YNi$_{3}$ZnAl intermetallic (space group P2/m, No. 10); r2SCAN meta-GGA; net moment m per formula unit: 0.00 μ_B